* o-MAX AlMo₂TiC₂: DFT-r2SCAN C-site Vzz -0.49 ×10²¹ V/m², C quadrupolar asymmetry parameter ηQ 0.00
* C16H13Cl5CoN4 [P-1]: r2SCAN+rVV10 Co-site Vzz 1.11 ×10²¹ V/m², Co quadrupolar asymmetry parameter ηQ 0.99, unsigned quadrupole coupling constant (QCC) of Co 11.3 MHz, highest pure quadrupole resonance frequency of cobalt 2.16 MHz